Task: estimate the optB88-vdW result for SnZrS2Se2 (P3m1).
Answer: conventional cell volume 147.8 Å³ and number of formula units Z 1